{"formula": "InB3P3Sb", "sg": "P3m1", "xc": "PBEsol", "lowest zone-centre optic mode frequency (negative when imaginary) [1/cm]": 54.99}
{"formula": "AgZn2InSe4", "sg": "I-42m, No. 121", "case": "-4.5% biaxial strain in the (001) plane", "xc": "PBEsol", "lowest zone-centre optic mode frequency (negative when imaginary) [1/cm]": 39.77}